DFT results

- AsInO6Si (space group P2/m, monoclinic): HSE unit cell volume 178.6 Å³, number of formula units Z 2, volume per atom 9.920 Å³
- Ga4As2PSb (space group I-4): r²SCAN cell volume V 375.8 Å³, number of formula units Z 2
- GePtSc (space group P6_3mc, hexagonal): r²SCAN cell volume V (Z = 2) 104.9 Å³
- Ga4NPAs2 (space group Amm2): GGA-PBEsol unit cell volume 302.3 Å³, number of formula units Z 2, volume per atom 18.90 Å³